[PBEsol] Ba4NiAu [Pmc21]: unit cell volume = 486.0 Å³, number of formula units Z = 2